DFT results

PBEsol run on NbWSi2C4 [P3m1] finished: unit cell volume = 93.86 Å³, number of formula units Z = 1
MACE-MPA-0 (machine-learned potential) run on Mg₂Co₃Cu₃C₂ [P4̄m2] finished: unit cell volume = 112.0 Å³, number of formula units Z = 1
r2SCAN run on Fr₃K₂AgP₂ [R3̄m] finished: unit cell volume (hexagonal axes) = 879.6 Å³, number of atoms in the cell = 24, volume per atom = 36.65 Å³
r2SCAN run on NiBe₂Al₄ [Cmcm] finished: unit cell volume (28 atoms) = 360.6 Å³